Computed values

r²SCAN+rVV10 run on SrBaLi2Sb2 (space group #194) finished: unit cell volume = 355.1 Å³, number of atoms in the cell = 12
MACE-MPA-0 (machine-learned potential) run on SrCaPt2Ga (space group C2) finished: unit cell volume = 228.8 Å³, number of formula units Z = 2
r2SCAN run on ZrMoO4 (space group P-1) finished: unit cell volume (Z = 2) = 137.6 Å³
RPBE run on CuMgSrP2 (space group #156) finished: unit cell volume (Z = 1) = 109.7 Å³, volume per atom = 21.93 Å³